DFT results

We ran r2SCAN meta-GGA on MgScS2 (P-3m1) and found that its total magnetic moment is 0.00 μB per formula unit.
When CrFe₂Si₃ (Cmmm) is calculated with DFT-LDA (remark: doubtful: it relaxed to a cell whose proportions differ from the given one's by over 8%), the total magnetic moment is 0.00 μB per formula unit.
We ran WC on Fe3Zn (Pm-3m) and found that its total magnetic moment is 6.54 μB per formula unit.
When Cu₂FeI₄ (I4̄2m) is calculated with r2SCAN+U, the total magnetic moment is 0.00 μB per formula unit.
We ran LAK on WNbFe (Imma) (remark: another spin order may be lower) and found that its total magnetic moment is 2.12 μB per formula unit.
When MgHfBi (P4/nmm) is calculated with GGA-PBE, the total magnetic moment is 0.00 μB per formula unit.
We ran r2SCAN meta-GGA on Zr₃N (R3̄c) and found that its total magnetic moment is 0.00 μB per formula unit.
We ran rVV10 on NiGaS₂Br₂ (Pmm2) (remark: doubtful) and found that its total magnetic moment is 0.19 μB per formula unit.
We ran r2SCAN+rVV10 on Ag3ScCl6 (R-3) and found that its total magnetic moment is 0.00 μB per formula unit.
We ran r2SCAN+U on fluorite ThO₂ and found that its total magnetic moment is 0.00 μB per formula unit.
When SrMgO₂ (Pnma) is calculated with r2SCAN meta-GGA, the total magnetic moment is 0.00 μB per formula unit.
We ran r2SCAN meta-GGA on TaNb₅InSn (Pmm2) and found that its total magnetic moment is 0.00 μB per formula unit.